Simulation summary

monoclinic KLuGeS3 (#11) / r²SCAN+rVV10 / theoretical E_gap: 1.38 eV
Mg4TeSe3 (Pmn21) / HSE06 / theoretical E_gap: 3.44 eV
tetragonal Ba2ZrSe2S2 (#139) / HSE06 / theoretical E_gap: 1.15 eV
Zr3Ga3Al2 (Pmmm), +1.5% biaxial strain in the (100) plane, other dimensions held / HSE06 / theoretical E_gap: 0.00 eV